When YSc2N3 (No. 164) is calculated with PET-OMAD-S (machine-learned potential), the volume of the conventional unit cell (Z = 1) is 73.00 Å³ and the volume per atom is 12.17 Å³.

When TaVCdBr6 (No. 8) is calculated with rev-vdW-DF2, the cell volume V is 448.0 Å³ and the number of atoms in the cell is 18.